First-principles data

Within r²SCAN+rVV10, KHSO4 (potassium hydrogen sulfate) (space group P1) is found to have a ρ of 2.48 g/cm³ and a cohesive energy of 4.23 eV atom⁻¹. Experimentally, KHSO4 (Pbca) has a density of 2.35 g/cm³ (293 K).